| formula | symmetry | case | theory | result |
|---|---|---|---|---|
| Zr8Ni3Au | C222 | Pt_Ni defect (site 1 of 3), on 1 of 9 sublattice sites | DFT-PBEsol | density of states within about 0.4 eV of the Fermi level 1.160 states/eV per atom |
| Hf5TiCo4Li6 | Amm2 | - | DFT-r2SCAN | density of states within about 0.4 eV of the Fermi level 0.690 states/eV per atom; energy of mixing from Hf3Co2Li3 and Ti3Co2Li3 in the P-62m structure 6.294 meV/atom |